Simulation summary

compound; space group; system; functional; remark; result; observed
alpha-quartz GeO2; P3121; +0.8% uniaxial strain along [1-100]; HSE12s; -; computed Eg^dir 5.945 eV; unstrained GeO2 (hexagonal, quartz type, P3121): band gap 6.6 eV
orthorhombic MgCd5STe5; Pmm2; -; GLLB-SC; -; conduction-band effective mass 0.12 m0; -
hexagonal CuSrAs; P63/mmc; hole trapped by its own lattice distortion; r2SCAN; no self-trapped carrier was found; trapping energy 0.00 eV; -
cubic AlMn; Pm-3m; -1.6% biaxial strain in the (110) plane; MACE-MPA-0 (machine-learned potential); -; softest optical mode frequency at q = 0 (negative if unstable) 266.2 cm⁻¹; -
tetragonal V2LaGe2; I4/mmm; -; r2SCAN; -; "avg. Bader vol. (La) 21.6 Å^3; avg. Bader vol. (V) 13.9 Å^3; avg. Bader vol. (Ge) 23.8 Å^3"; -
tetragonal AgYSr2; P4mm; -; r2SCAN; -; "Y-site field-gradient asymmetry parameter 0.00; Ag-site field-gradient asymmetry parameter 0.00"; -
tetragonal HgAg2SiTe4; I-42m; -; SevenNet-l3i5 (machine-learned potential); -; bulk modulus B0 36 GPa; -
tetragonal Rb2AsCl5; I4mm; on the lattice of Rb2AsBr5; PBEsol; -; computed Eg^dir 3.362 eV; -
a-ZnSnO3; -; H_O, mean over sites; r2SCAN; "the same calculation in HSE06 failed its lab check; a learned potential made the glass; only 2 of 6 sites gave a value"; "trap level Et − Ev (+/0) 2.07 eV; acceptor ionization energy (0/−) 1.27 eV"; -
monoclinic Cd5HgO6; C2/m; -; r2SCAN; -; "Hg-projected ⟨ωph⟩ 88 cm⁻¹; Cd-projected ⟨ωph⟩ 128 cm⁻¹; O-projected ⟨ωph⟩ 308 cm⁻¹"; -
Heusler MnCo2Sb; -; -; r2SCAN; -; atomic volume 13.3 Å^3/atom; -
monoclinic CoAl7MoRu2; Cm; -; r2SCAN; -; "average DOS within approximately ±0.4 eV of the Fermi level 0.316 states/eV per atom; spin polarization near EF -22.65 %; arithmetic mean of the Voigt and Reuss shear moduli 85.48 GPa; VRH Young's modulus 217.7 GPa; maximum spin magnetic moment on a single atom 1.611 μ_B; VRH Poisson's ratio 0.273"; -